| Formula | Symmetry | Case | Theory | Remark | Result |
|---|---|---|---|---|---|
| V₆PdAl | No. 200 | - | r2SCAN meta-GGA | - | total magnetic moment per atom 0.00 μ_B/atom |
| Ba₁₃Au₁₄Sb₁₄(101̄1) surface | No. 147 | - | r2SCAN meta-GGA | - | surface energy per unit area 0.57 J m⁻² |
| C₁₄H₂₆N₂O₈ | No. 5 | - | r2SCAN+rVV10 | - | C11 58.9 GPa; C12 12.9 GPa; C13 17.2 GPa; C22 26.8 GPa; C23 13.1 GPa; C33 37.4 GPa |
| Tl2CuF4 | I4/mmm | - | r2SCAN+U | - | atomic volume 16.9 Å^3/atom |
| Cu₂HgGeSe₂S₂ | No. 5 | - | r2SCAN + SOC | The undoped crystal's own electrons and holes change the coefficient by 10 μV/K or more up to 10¹⁹ per cm³ at 300 K, up to 10²⁰ at 600 K and up to 10²⁰ at 900 K, and the second set's often at heavier doping and lower temperature too. Those values, of which some even have their sign reversed, hang on the gap, and on giving electrons and holes the same relaxation time. r2SCAN usually makes a gap too narrow. HSE06 gives these bands a gap of 0.74 eV | intrinsic Seebeck coefficient along the least conductive principal axis at 300 K -132 μV K⁻¹; intrinsic Seebeck coefficient along the least conductive principal axis at 600 K -93 μV K⁻¹; intrinsic Seebeck coefficient along the least conductive principal axis at 900 K -90 μV K⁻¹ |
| AgAl(S₁₋ₓSeₓ)₂ (x = 0.75) | No. 122 | chemically disordered alloy | r2SCAN meta-GGA | - | ΔE_f -0.78 eV atom⁻¹ |
| Nb₂Mo₂O₁₁ | No. 12 | - | r2SCAN+rVV10 | - | total magnetic moment per atom 0.00 μ_B/atom |
| CsKCeF₆ | No. 163 | - | r2SCAN meta-GGA | - | average net Bader charge per Cs atom 0.95 e; average net Bader charge per K atom 0.91 e; average net Bader charge per Ce atom 2.61 e; average net Bader charge per F atom -0.74 e |